DFT results

formula, space group, method, atomic volume [Å^3/atom]
PCl3, P-1, rVV10, 27.4